Simulation summary

[HISS] ordered Ta₀.₅Nb₀.₅Pd₂ in Cmmm, #65: volume of the conventional unit cell = 187.6 Å³, number of atoms in the cell = 12
[PET-OMat-S+D3(BJ) (machine-learned potential)] zincblende InN: unit cell volume (Z = 4) = 126.1 Å³, volume per atom = 15.76 Å³
[LDA] beta-Ga₂O₃: unit cell volume (20 atoms) = 207.8 Å³, volume per atom = 10.39 Å³
[B3PW91] MgCdSn₂Sb₄ in I-4, #82: unit-cell volume = 560.1 Å³, number of formula units Z = 2
[PW91] Ti₂O₃ in R-3c, #167: unit-cell volume (hexagonal axes) = 315.7 Å³, number of formula units Z = 6, volume per atom = 10.52 Å³
[r2SCAN] Pd₃Cu₂In₂ in C2/m, #12: conventional cell volume (Z = 2) = 217.2 Å³
[PBEsol] VMoN2 in P-6m2: cell volume (4 atoms) = 36.57 Å³
[HSE06] SiC in P-6m2: unit-cell volume (12 atoms) = 125.8 Å³
[r2SCAN] Heusler Ru₂MnGa in Fm-3m, #225: cell volume V = 211.7 Å³, number of formula units Z = 4
[r2SCAN] Ti₂Co₃Ga in P-3m1, #164: unit cell volume (Z = 2) = 151.0 Å³
[LDA] ordered Na₂Se₀.₅S₂.₅ in Cm, #8: volume of the conventional unit cell (20 atoms) = 400.9 Å³
[r2SCAN] AgCuIn₂Te₄ in I-42m, #121: unit-cell volume = 513.7 Å³, number of atoms in the cell = 16
[PBEsol] AuHg₂AlSe₄ in I-42m, #121: conventional cell volume = 421.8 Å³, number of formula units Z = 2
[PBEsol] Ca₂Pd₄As₃Sb in P-4m2, #115: conventional cell volume = 194.2 Å³, number of formula units Z = 1
[PBEsol] Mg₄Zn₄TeSe₇ in Pm, #6: cell volume V (16 atoms) = 399.5 Å³
[r2SCAN+rVV10] AlVO₂(OH)₂ in C2/m, #12: cell volume = 135.5 Å³, number of atoms in the cell = 16, volume per atom = 8.470 Å³
[PET-MAD-S 1.6 (machine-learned potential)] LiAuSe in P6₃/mmc, #194: volume of the unit cell = 121.7 Å³, number of formula units Z = 2
[MACE-MPA-0 (machine-learned potential)] MnCo5Sb in P4/mmm: unit cell volume = 91.07 Å³, number of atoms in the cell = 7, volume per atom = 13.01 Å³
[PET-OMat-S (machine-learned potential)] CdInGaSiAs₄ in I-4, #82: conventional cell volume = 411.2 Å³, number of formula units Z = 2, volume per atom = 25.70 Å³
[RPBE] Ta3NbN4 in C2: cell volume = 177.6 Å³, number of formula units Z = 2
[SevenNet-0 (machine-learned potential)] HfZrPd3Ag in Imm2: unit cell volume = 427.0 Å³, number of formula units Z = 4
[r2SCAN] Mo₂Si in I4/mcm, #140: unit-cell volume (12 atoms) = 173.2 Å³
[PBEsol] BaZnF₄ in R-3m, #166: unit-cell volume (hexagonal axes, 18 atoms) = 268.4 Å³
[PBE+D3(BJ)] AlB3N4 in Pmm2: conventional cell volume (8 atoms) = 78.75 Å³
[r2SCAN+D3(BJ)] CBr2Se4 in Pna21: unit cell volume (28 atoms) = 754.6 Å³, volume per atom = 26.95 Å³
[rSCAN] K2Au2TiSe4 in C222: conventional cell volume = 488.4 Å³, number of formula units Z = 2, volume per atom = 27.14 Å³
[r2SCAN+rVV10] chalcopyrite CuInTe₂: conventional cell volume = 477.8 Å³, number of formula units Z = 4, volume per atom = 29.86 Å³
[GFN1-xTB (tight binding)] 3R-MoSSe (remark: doubtful: it relaxed to a cell whose proportions differ from the given one's by over 8%): unit cell volume (hexagonal axes) = 167.7 Å³, number of atoms in the cell = 9
[LDA] w-BN in P63mc: conventional cell volume = 23.09 Å³, number of formula units Z = 2, volume per atom = 5.771 Å³
[r2SCAN] TcO₃ in P4/nmm, #129: volume of the unit cell (8 atoms) = 104.6 Å³
[r2SCAN] V3Ga2C2 in P63/mmc: unit-cell volume = 166.9 Å³, number of atoms in the cell = 14
[PBEsol] MgZnO₂ in Cm, #8: unit-cell volume = 189.6 Å³, number of formula units Z = 4